Computed values

Q: What does r²SCAN give for Zn3Ni12Nb (P4/mmm)?
A: The magnetisation is 0.24 T and the spin polarisation at Fermi level is -68 %.

Q: What does PBEsol give for AlCuCo2 (Fm-3m) (same cell size and shape as Rh2CuAl)?
A: The density of states within about 0.2 eV of the Fermi level is 1.425 states/eV per atom, the mean Fermi velocity is 1.936 10⁵ m/s, the spin polarisation near the Fermi level is -69.89 % and the largest spin moment on one atom is 0.739 μB.